DFT results

CoAsS3 (No. 12) was studied in rev-vdW-DF2, where its formation energy equals -0.34 eV per atom.
Within r2SCAN, GdMg2Ag (No. 225) is found to have a formation energy of -0.07 eV per atom.
Within r2SCAN, LaCe2YN4 (No. 10) is found to have a formation energy of -1.70 eV per atom.
Within r2SCAN, KHg2InF8 (No. 2) is found to have a formation energy of -2.23 eV per atom.